Zr₂Sb in Pnma, no. 62 by r2SCAN => E_hull 6 meV/atom, cohesive energy of the solid 5.38 eV/atom, density of states at the Fermi energy 0.73 per eV per atom, unenhanced Sommerfeld coefficient γ 5.13 mJ/(mol K²), crystallographic density Dx 7.40 g/cm^3, formation enthalpy with spin-orbit coupling -0.739 eV/atom
HfTaMn₂ in P4/mmm, no. 123 by r2SCAN => E_hull 100 meV/atom, cohesive energy of the solid 5.24 eV/atom, density of states at the Fermi energy 0.52 per eV per atom, unenhanced Sommerfeld coefficient γ 4.88 mJ/(mol K²), crystallographic density Dx 13.15 g/cm^3, formation enthalpy with spin-orbit coupling -0.059 eV/atom
YAg₂Zn₉ in R3̄m, no. 166 by r2SCAN => E_hull 46 meV/atom, cohesive energy of the solid 2.11 eV/atom, density of states at the Fermi energy 0.20 per eV per atom, unenhanced Sommerfeld coefficient γ 5.6 mJ/(mol K²), crystallographic density Dx 7.84 g/cm^3
Nb₆MoIn in Pm3̄, no. 200 by r2SCAN => E_hull 24 meV/atom, cohesive energy of the solid 5.88 eV/atom, density of states at the Fermi energy 0.66 per eV per atom, unenhanced Sommerfeld coefficient γ 12.48 mJ/(mol K²), crystallographic density Dx 8.81 g/cm^3
Cu4GaTe5 in R3m by r2SCAN+rVV10 => E_hull 50 meV/atom, cohesive energy of the solid 3.33 eV/atom, density of states at the Fermi energy 0.56 per eV per atom, unenhanced Sommerfeld coefficient γ 13.2 mJ/(mol K²), crystallographic density Dx 6.28 g/cm^3, formation enthalpy with spin-orbit coupling -0.119 eV/atom
Ca2Pt3ZnSi4 in P-4m2 by r2SCAN => E_hull 0.0 meV/atom, cohesive energy of the solid 5.01 eV/atom, density of states at the Fermi energy 0.35 per eV per atom, unenhanced Sommerfeld coefficient γ 8.3 mJ/(mol K²), crystallographic density Dx 8.04 g/cm^3, formation enthalpy with spin-orbit coupling -0.865 eV/atom
LaMg₃Si₂ in C2/m, no. 12 by r2SCAN => E_hull 47 meV/atom, cohesive energy of the solid 3.46 eV/atom, density of states at the Fermi energy 0.26 per eV per atom, unenhanced Sommerfeld coefficient γ 3.66 mJ/(mol K²), crystallographic density Dx 3.38 g/cm^3
MgRhPtIn in F4̄3m, no. 216 by r2SCAN => E_hull 38 meV/atom, cohesive energy of the solid 4.48 eV/atom, density of states at the Fermi energy 0.62 per eV per atom, unenhanced Sommerfeld coefficient γ 5.84 mJ/(mol K²), crystallographic density Dx 11.32 g/cm^3, formation enthalpy with spin-orbit coupling -0.656 eV/atom
La₂IrAgGe₄ in Amm2, no. 38 by r2SCAN => E_hull 39 meV/atom, cohesive energy of the solid 4.89 eV/atom, density of states at the Fermi energy 0.31 per eV per atom, unenhanced Sommerfeld coefficient γ 5.92 mJ/(mol K²), crystallographic density Dx 8.35 g/cm^3, formation enthalpy with spin-orbit coupling -0.719 eV/atom
EuPdIn₄ in Cmcm, no. 63 by r2SCAN => E_hull 0.0 meV/atom, cohesive energy of the solid 3.23 eV/atom, density of states at the Fermi energy 0.40 per eV per atom, unenhanced Sommerfeld coefficient γ 5.70 mJ/(mol K²), crystallographic density Dx 8.30 g/cm^3
ScMn6Sn4Ge2 in Amm2 by r2SCAN => E_hull 58 meV/atom, cohesive energy of the solid 3.57 eV/atom, density of states at the Fermi energy 0.42 per eV per atom, unenhanced Sommerfeld coefficient γ 12.9 mJ/(mol K²), crystallographic density Dx 7.19 g/cm^3, formation enthalpy with spin-orbit coupling -0.166 eV/atom
ScCo2Ga3 in P6/mmm by r2SCAN => E_hull 106 meV/atom, cohesive energy of the solid 3.98 eV/atom, density of states at the Fermi energy 0.65 per eV per atom, unenhanced Sommerfeld coefficient γ 9.18 mJ/(mol K²), crystallographic density Dx 7.06 g/cm^3
Ti3Al in P63/mmc by r2SCAN => E_hull 0.0 meV/atom, cohesive energy of the solid 4.71 eV/atom, density of states at the Fermi energy 0.53 per eV per atom, unenhanced Sommerfeld coefficient γ 5.00 mJ/(mol K²), crystallographic density Dx 4.28 g/cm^3; vs experiment: density 4.2 g/cm³
La₂MnVS₆ in P2₁/c, no. 14 by r2SCAN => E_hull 22 meV/atom, cohesive energy of the solid 5.14 eV/atom, density of states at the Fermi energy 0.07 per eV per atom, unenhanced Sommerfeld coefficient γ 1.6 mJ/(mol K²), crystallographic density Dx 4.55 g/cm^3
Zr₂TcTl in P4/mmm, no. 123 by r2SCAN => E_hull 0.0 meV/atom, cohesive energy of the solid 5.25 eV/atom, density of states at the Fermi energy 0.35 per eV per atom, unenhanced Sommerfeld coefficient γ 3.28 mJ/(mol K²), crystallographic density Dx 9.91 g/cm^3, formation enthalpy with spin-orbit coupling -0.346 eV/atom
EuNi₂Ga₃ in Cmcm, no. 63 by r2SCAN => E_hull 0.0 meV/atom, cohesive energy of the solid 3.89 eV/atom, density of states at the Fermi energy 0.59 per eV per atom, unenhanced Sommerfeld coefficient γ 8.40 mJ/(mol K²), crystallographic density Dx 8.06 g/cm^3
Rh3Cu in C2/m by r2SCAN => E_hull 36 meV/atom, cohesive energy of the solid 5.02 eV/atom, density of states at the Fermi energy 0.92 per eV per atom, unenhanced Sommerfeld coefficient γ 8.64 mJ/(mol K²), crystallographic density Dx 11.64 g/cm^3
Y₄Ni₃Bi₈ in P4̄m2, no. 115 by r2SCAN+rVV10 => E_hull 40 meV/atom, cohesive energy of the solid 4.07 eV/atom, density of states at the Fermi energy 0.49 per eV per atom, unenhanced Sommerfeld coefficient γ 17.5 mJ/(mol K²), crystallographic density Dx 9.73 g/cm^3, formation enthalpy with spin-orbit coupling -0.547 eV/atom
K₃Ce₃GeS₈ in R3̄m, no. 166 by r2SCAN+rVV10 => E_hull 115 meV/atom, cohesive energy of the solid 4.68 eV/atom, density of states at the Fermi energy 0.92 per eV per atom, unenhanced Sommerfeld coefficient γ 32.5 mJ/(mol K²), crystallographic density Dx 3.44 g/cm^3
VFeAs₂ in Pmc2₁, no. 26 by r2SCAN => E_hull 37 meV/atom, cohesive energy of the solid 4.11 eV/atom, density of states at the Fermi energy 0.40 per eV per atom, unenhanced Sommerfeld coefficient γ 3.72 mJ/(mol K²), crystallographic density Dx 6.87 g/cm^3
La₃GaI₃ in I4₁32, no. 214 by r2SCAN+rVV10 => E_hull 0.0 meV/atom, cohesive energy of the solid 4.22 eV/atom, density of states at the Fermi energy 0.45 per eV per atom, unenhanced Sommerfeld coefficient γ 7.42 mJ/(mol K²), crystallographic density Dx 5.61 g/cm^3, formation enthalpy with spin-orbit coupling -1.344 eV/atom
CaTa6Sn6 in P6/mmm by r2SCAN => E_hull 21 meV/atom, cohesive energy of the solid 5.49 eV/atom, density of states at the Fermi energy 0.38 per eV per atom, unenhanced Sommerfeld coefficient γ 11.8 mJ/(mol K²), crystallographic density Dx 10.98 g/cm^3, formation enthalpy with spin-orbit coupling -0.164 eV/atom
KCd(CO₃)₂ in C2/c, no. 15 by r2SCAN => E_hull 78 meV/atom, cohesive energy of the solid 4.89 eV/atom, density of states at the Fermi energy 0.28 per eV per atom, unenhanced Sommerfeld coefficient γ 6.6 mJ/(mol K²), crystallographic density Dx 3.26 g/cm^3
Mn7GaN2 in P4/mmm by r2SCAN => E_hull 3 meV/atom, cohesive energy of the solid 3.86 eV/atom, density of states at the Fermi energy 0.45 per eV per atom, unenhanced Sommerfeld coefficient γ 10.6 mJ/(mol K²), crystallographic density Dx 6.43 g/cm^3
CaMgRh in P6̄2m, no. 189 by r2SCAN => E_hull 20 meV/atom, cohesive energy of the solid 3.46 eV/atom, density of states at the Fermi energy 0.41 per eV per atom, unenhanced Sommerfeld coefficient γ 2.91 mJ/(mol K²), crystallographic density Dx 4.43 g/cm^3
SrZn₂GaSi in Imm2, no. 44 by r2SCAN => E_hull 31 meV/atom, cohesive energy of the solid 2.82 eV/atom, density of states at the Fermi energy 0.20 per eV per atom, unenhanced Sommerfeld coefficient γ 2.35 mJ/(mol K²), crystallographic density Dx 5.39 g/cm^3
Ca₆MgCu₂ in Immm, no. 71 by r2SCAN => E_hull 28 meV/atom, cohesive energy of the solid 2.49 eV/atom, density of states at the Fermi energy 0.92 per eV per atom, unenhanced Sommerfeld coefficient γ 19.44 mJ/(mol K²), crystallographic density Dx 2.32 g/cm^3
La₃Rh₄Sn₂ in C2/m, no. 12 by r2SCAN => E_hull 53 meV/atom, cohesive energy of the solid 5.27 eV/atom, density of states at the Fermi energy 0.51 per eV per atom, unenhanced Sommerfeld coefficient γ 10.89 mJ/(mol K²), crystallographic density Dx 8.62 g/cm^3, formation enthalpy with spin-orbit coupling -0.815 eV/atom
LaZrCu in Cmcm, no. 63 by r2SCAN => E_hull 87 meV/atom, cohesive energy of the solid 4.54 eV/atom, density of states at the Fermi energy 0.87 per eV per atom, unenhanced Sommerfeld coefficient γ 6.15 mJ/(mol K²), crystallographic density Dx 6.87 g/cm^3
Y₄O in Pm3̄m, no. 221 by r2SCAN => E_hull 146 meV/atom, cohesive energy of the solid 5.01 eV/atom, density of states at the Fermi energy 0.77 per eV per atom, unenhanced Sommerfeld coefficient γ 9.05 mJ/(mol K²), crystallographic density Dx 4.93 g/cm^3
Hf₆SnSb₂ in P6̄2m, no. 189 by r2SCAN => E_hull 42 meV/atom, cohesive energy of the solid 5.61 eV/atom, density of states at the Fermi energy 0.29 per eV per atom, unenhanced Sommerfeld coefficient γ 6.12 mJ/(mol K²), crystallographic density Dx 12.03 g/cm^3, formation enthalpy with spin-orbit coupling -0.446 eV/atom
CaC₁₂ in P6/mmm, no. 191 by r2SCAN+rVV10 => E_hull 28 meV/atom, cohesive energy of the solid 7.32 eV/atom, density of states at the Fermi energy 0.19 per eV per atom, unenhanced Sommerfeld coefficient γ 5.7 mJ/(mol K²), crystallographic density Dx 2.48 g/cm^3